{"compound": "V–AlN(0001) interface", "method": "r2SCAN with HSE06 band edges", "remark": "this method failed its lab check", "Ec − EF at the interface [eV]": 2.82, "EF − Ev at the interface [eV]": 2.79}
{"compound": "CuAu-I-type MnPt(110) contact to hexagonal CdS(10-10)", "method": "r2SCAN+rVV10 with HSE06 band edges", "remark": "this method failed a lab check: a barrier's change between two metals on one substrate", "Ec − EF at the interface [eV]": 0.477, "EF − Ev at the interface [eV]": 1.71}